Formula	Space group	Functional	E$_{form}$ [eV atom⁻¹]
Ga$_4$Al$_2$PSb$_5$	P3m1	SG4	-0.07